First-principles data

With PBEsol, we obtain for Ba₄H₁₂Ni₃ in No. 229 (wavelength: 555, thickness: 200) an a* of -8, a CIELAB b* of -5, a C* of 9, a solar absorptance αs (flat surface) of 59 %, a daylight transmittance at a film thickness of 200 nm of 2 % and a bandwidth of hyperbolic dispersion of 0.00 eV.